At the DFT (r2SCAN) level, Nb<sub>3</sub>PdAu (I4mm) shows a mean atoms-in-molecules (AIM) charge on Nb of 0.52 e, a mean atoms-in-molecules (AIM) charge on Pd of -0.69 e and a mean atoms-in-molecules (AIM) charge on Au of -0.87 e. According to r²SCAN+rVV10, YBi3O4Cl4 (Pmm2) has a DOS effective mass m<sub>d</sub>* of the conduction band of 0.35 mₑ, an effective density of states at the conduction band edge at 300 K of 5.2e+18 per cm³, a ΔE to next CB of 1.04 eV, a m<sub>h</sub> of 1.5 mₑ, a m<sub>h</sub>* (DOS) of 3.6 mₑ and a 300 K effective density of valence-band states N<sub>V</sub> of 1.7e+20 per cm³.